PBE0 gives K2 O4 W1 (space group C2/m) a unit cell volume of 527.0 Å³, a number of formula units Z of 4 and a volume per atom of 18.82 Å³.

PET-OMAD-S+D3(BJ) (machine-learned potential) predicts that CdZn3Se2Te2 (space group Cmm2) has a unit cell volume of 410.1 Å³ and a number of formula units Z of 2.

SevenNet-0 (machine-learned potential) predicts that Ag1 N1 Sn1 (space group P6_3mc) has a unit cell volume of 102.2 Å³ and a number of formula units Z of 2.

DFT-LDA gives Cd1 Ge1 In2 O6 (space group P-6m2) a unit cell volume (Z = 1) of 125.8 Å³ and a volume per atom of 12.58 Å³.

DFT (PBE) predicts that rutile VO2 (space group P42/mnm) has a unit cell volume of 59.73 Å³, a number of atoms in the cell of 6 and a volume per atom of 9.956 Å³.

r2SCAN meta-GGA predicts that Al3 Ir1 Ni2 Zr3 (space group P-62m) has a unit cell volume (Z = 1) of 148.3 Å³.

vdW-DF2 gives Al1 O1 (space group Imm2) a unit cell volume of 122.2 Å³, a number of atoms in the cell of 8 and a volume per atom of 15.27 Å³.

MACE-MPA-0+D3(BJ) (machine-learned potential) gives C2H8Cl2N4O2Zn (space group P-1) a unit cell volume of 437.6 Å³ and a number of atoms in the cell of 38.

SevenNet-0 (machine-learned potential) predicts that CdZnSeTe (space group I-4m2) has a unit cell volume of 949.6 Å³ and a number of atoms in the cell of 32.

PET-OMat-S (machine-learned potential) predicts that Co1 Ni1 Ru1 (space group Imm2) has a unit cell volume of 69.68 Å³, a number of formula units Z of 2 and a volume per atom of 11.61 Å³.

rev-vdW-DF2 gives TaPtS4 (space group P2/m) a unit cell volume (6 atoms) of 118.5 Å³.

r2SCAN+rVV10 predicts that Ag1 Al3 As2 Te2 (space group C2) has a unit cell volume of 419.8 Å³, a number of formula units Z of 2 and a volume per atom of 26.24 Å³.